{"formula": "Sc2LuMg3N3O3", "sg": "C2/m", "xc": "HISS", "unit cell volume (Z = 2) [Å³]": 261.8, "volume per atom [Å³]": 10.91}
{"formula": "GaAl3YSr", "sg": "R3m", "xc": "PBEsol", "volume of the unit cell (hexagonal axes, 18 atoms) [Å³]": 375.6}
{"formula": "Sn2ThO6", "sg": "Pca21", "xc": "r2SCAN", "volume of the conventional unit cell [Å³]": 466.9, "number of atoms in the cell": 36}
{"formula": "ordered Sr0.5Ca0.5TiO3", "sg": "Cmmm", "xc": "PBE", "volume of the unit cell (20 atoms) [Å³]": 238.1, "volume per atom [Å³]": 11.90}